Simulation summary

1. La5B4N9 (space group Pbcm), at 300 K: DFT-r2SCAN force from third-order IFCs as % of that from second-order IFCs at classical thermal displacements 13, four-phonon scattering as a percentage of all scattering of heat-carrying phonons 11, coherences' conductivity κ$_{C}$ as a percentage of total lattice thermal conductivity 20